First-principles data

CrCoLa$_{2}$O$_{6}$ (space group R$\bar{3}$) by r2SCAN+U => effective valence band density of states (300 K) 3.2e+20 per cm³, valence-band separation E$_{v1}$ − E$_{v2}$ within the VBM spin channel 0.03 eV, absolute energy difference between the majority- and minority-spin VBMs 0.92 eV
V$_{2}$PaRb$_{3}$Te$_{6}$ (space group C2/m) by r2SCAN+rVV10 => effective valence band density of states (300 K) 8.8e+20 per cm³, valence-band separation E$_{v1}$ − E$_{v2}$ within the VBM spin channel 0.00 eV, absolute energy difference between the majority- and minority-spin VBMs 0.55 eV
Mn$_{2}$PbCsCl$_{8}$ (space group P$\bar{3}$) by r2SCAN+U+rVV10 => effective valence band density of states (300 K) 3.6e+20 per cm³, valence-band separation E$_{v1}$ − E$_{v2}$ within the VBM spin channel 0.00 eV, absolute energy difference between the majority- and minority-spin VBMs 0.23 eV
Yb2Te4O11 (space group C2/c) by r2SCAN => effective valence band density of states (300 K) 9e+19 per cm³, valence-band separation E$_{v1}$ − E$_{v2}$ within the VBM spin channel 0.06 eV, absolute energy difference between the majority- and minority-spin VBMs 0.04 eV